DFT results

When SnSb2Te4 on PtTe2 is calculated with r2SCAN+rVV10, the interlayer adhesion energy is 15.45 meV Å⁻², the interlayer distance is 3.618 Å and the interface dipole Δ is 0.012 eV.
When GaPoCl (Pnnm) is calculated with r2SCAN+rVV10, the effective mass of holes in the c direction is 0.15 m0, the effective hole mass parallel to a is 0.76 m0 and the mh* (∥ b) is 2.1 m0.
When CaAuIn3 (P21/m) is calculated with r2SCAN, the density of states at the Fermi level is 0.33 per eV per atom.
We ran HSE06 on the calcium–zirconium complex (CaHf–ZrHf) in m-hafnium(IV) oxide (remark: the host may rearrange around Ca_Hf–Zr_Hf(0); shallow levels aren't counted) and found that its highest stable charge state is 0 e.
We ran HSE06+D3 on K2CuIn3Se6 (C2/c) (remark: it relaxed far from the starting structure) and found that its formation energy is -0.89 eV per atom.
We ran r2SCAN+rVV10 on C8H10Cu2F4N4O2 (P21/c) and found that its calculated band gap Eg is 1.37 eV.
When CaLa5Ag6 (Cmmm) is calculated with r2SCAN, the formation energy is -0.27 eV per atom.
When a (100) slab of KGdPdO3 (C2/m) (t_film = 6.3 Å) is calculated with r2SCAN (remark: doubtful: it includes the strain energy of another functional's geometry), the surface energy is 0.74 J/m2.